| Crystal | Symmetry | Method | Average on-site IFC (Tl) [N/m] | Average on-site IFC (Sn) [N/m] | Average on-site IFC (Cl) [N/m] |
|---|---|---|---|---|---|
| Sn₂TlCl₅ | I4/mcm | r²SCAN+rVV10 | 21 | 70 | 46 |